Computed values

Within r2SCAN+rVV10, C11H9FN2O3 (space group P-1, #2) is found to have a V/N of 9.3 Å3/atom.

Rb2K2BeP2 (space group R3m, #160) was studied in DFT (PBEsol), where its V/N equals 33.2 Å3/atom.